| Formula | Space group | Case | Method | Result | observed |
|---|---|---|---|---|---|
| La4Ru2U | C2/c, No. 15 | - | r²SCAN | formation energy -0.29 eV per atom | - |
| Ba5Mg30P7 | P4/mmm, No. 123 | - | PBEsol | formation energy -0.36 eV per atom | - |
| marcasite-type iron diphosphide | - | - | PBEsol | net magnetic moment 0.00 μB per atom | - |
| BInPSb | R3m, No. 160 | +3% equibiaxial strain in (0001), other strain components zero | PBEsol | mean distance to the nearest neighbour 2.219 Å; shortest distance from P to its first shell of neighbours 1.960 Å; longest distance from P to its first shell of neighbours 1.960 Å | - |
| LiAlS2 | R3m | (11-20) surface, 7.6 Å film | PBE+D4 | calculated band gap 2.61 eV | - |
| AsIZn2 | P3m1, No. 156 | (11-20) facet, 8.3 Å thin film | HSE06@PBE | surface ionization energy 5.66 eV | - |
| Cd2B2O5 | P-1 | - | HSE06 | calculated band gap 4.36 eV | - |
| Ge3LaRh | I4mm, No. 107 | Sb at the Ge position (SbGe) (5-fold site), 16.7% Sb substitution | r²SCAN | lattice constant a 4.525 Å; lattice constant c 10.18 Å; mean distance from the doped site to its nearest neighbour 2.554 Å; change in volume per atom 5.093 % | - |
| RaThBr6 | C2/c | - | r2SCAN+rVV10 | density 5.21 g/cm³; cohesive energy 4.24 eV/atom | - |
| silicon mononitride (SiN) | Cmc21, No. 36 | - | r²SCAN | density 2.78 g/cm³; energy above competing phases 144 meV/atom; cohesive energy 5.71 eV/atom | SiN (phase not stated): density 3.17 g/cm³ (silicocyanogen, (Si2N2)x) |
| Ga2MnRu | Fm-3m, No. 225 | - | r²SCAN | net magnetic moment 0.87 μB per atom | - |
| platinum diselenide (PtSe2) | - | free-standing 2D crystal, parallel bilayer, Se-on-Pt stacking | PBE+D3(BJ) | binding energy of the two layers 0.445 J/m² | - |
| In3AlP4 | P-43m | +2.4% biaxial strain in the (001) plane | r²SCAN | hole mass (harmonic mean over directions) 0.245 m_e; energy relative to the unstrained cell 8.559 meV/atom; mean in-plane stress, positive in tension 2.296 GPa | - |
| Ge3Si | P-4m2, No. 115 | biaxially strained by +3% in the (001) plane | PBEsol | volume 22.8 Å³ per atom | - |
| WMoTe4 | Pmn21 | sheet, 1 layer | LDA | work function 4.69 eV | - |
| HgInMg | Pnma, No. 62 | - | r²SCAN | share of sunlight that a flat surface absorbs 16 %; plasmonic quality −ε1/ε2 at 250 nm 3.06; reflectance at 250 nm 79 %; transmittance of daylight through a film 10 nm thick 17 %; contrast of the reflectance between polarisations at 250 nm 3 points | - |
| Hg3CrO6 | R3m | no spin | r2SCAN+rVV10 | density 8.23 g/cm³; cohesive energy 3.28 eV/atom | - |
| β-tin | I41/amd, No. 141 | biaxially strained by +2.4% in the (001) plane | PBEsol | strain normal to the (001) plane -2.231 % | - |
| β-gallium selenide | - | free-standing 2D crystal, 2-layer | PET-OMAD-S+D3(BJ) (machine-learned potential) | cleavage energy 0.49 J/m² | - |
| 3C-silicon carbide | F-43m, No. 216 | biaxially strained by +3% in the (110) plane | revPBE+D3 | mean electron effective mass 0.30 electron masses | unstrained SiC (zincblende, F-43m): electron mass 0.31 m_e |
| Na2LiCu3Se3 | Imm2 | - | HSE06 | net magnetic moment 0.00 μB per atom | - |
| antifluorite K2Se | Fm-3m | at 2 GPa | GW (G₀W₀@PBE) | calculated smallest direct gap 4.261 eV | - |
| LiZn2InSe4 | Pmn21 | - | G0W0 with the Wannier-Mott model (from r2SCAN) | energy of the lowest direct exciton by G0W0 and the Bethe-Salpeter equation 2.82 eV | - |
| ilmenite cadmium metastannate | - | - | HSEsol | calculated smallest direct gap 2.695 eV | band gap 3.07 eV (ilmenite) |
| RbLiI2 | P4/mmm | - | PBEsol | mean electron effective mass 0.35 electron masses | - |
| tetragonal tin monoxide | - | free-standing 2D crystal, 3-layer | PBEsol+D3(BJ) | cleavage energy 0.97 J/m² | - |
| Ba2La3P3H4 | I4/mmm | - | HSE06 with spin-orbit coupling | calculated band gap 0.30 eV | - |
| Al2C2HfTa3 | P3m1, No. 156 | cell parameters taken from HfZr3Al2C2 | PBEsol | mean distance to the nearest neighbour 2.438 Å; mean distance from the Ta site to its 3 nearest neighbours 2.236 Å | - |
| titanium tetrachloride (TiCl4) | P2/c, No. 13 | - | GW (G₀W₀@PBEsol) | calculated band gap 4.77 eV | - |
| B2MoTi | Amm2, No. 38 | - | r²SCAN | density 6.70 g/cm³; energy above competing phases -16 meV/atom; cohesive energy 6.54 eV/atom; states at Fermi level 0.17 per eV per atom | - |
| L12 Al3Lu | - | - | PET-OMat-S (machine-learned potential) | formation energy -0.38 eV per atom | - |
| CCl8Zr | P-1, No. 2 | - | r²SCAN | density 2.13 g/cm³; energy above competing phases 32 meV/atom; cohesive energy 3.51 eV/atom | - |